Formula	Space group	Functional	Bulk modulus B [GPa]
PdGaCu2Zr8	P422, no. 89	SevenNet-0 (machine-learned potential)	125
Mo2ZrHf	P4/mmm, no. 123	DFT (PBEsol)	168
Dy(IO3)3·2H2O	P-1, no. 2	r2SCAN+rVV10	33
In2SnBi2	C2/m	r2SCAN+rVV10	46
W3U2Si4	P21/c, no. 14	r2SCAN meta-GGA	177
Ba4Al3Si5	P-6m2	r2SCAN meta-GGA	51
EuGeS3	P-1, no. 2	r2SCAN+rVV10	35
MgRh4Ga3	R-3m	r2SCAN meta-GGA	192